Calculated properties

At the HSE06 level, ordered Hf0.5Zr0.5S2 in C2/m shows a calculated monolayer energy gap of 2.02 eV.